F6 Na2 Pb1 Zn1 in Fm3̄m by HSE06+BSE => binding energy of the lowest zero-momentum exciton 1.316 eV, spectral position of the lowest-energy bright exciton 4.138 eV, refractive index at λ = 589 nm from the Bethe–Salpeter equation 1.707
MgP₂O₆ (magnesium metaphosphate) in P3̄1m by HSE06+BSE => binding energy of the lowest zero-momentum exciton 0.869 eV, spectral position of the lowest-energy bright exciton 7.932 eV, refractive index at λ = 589 nm from the Bethe–Salpeter equation 1.743; vs expt.: MgP2O6 (amorphous): refractive index 1.4974 (at 546.06 nm, melt-quenched glass)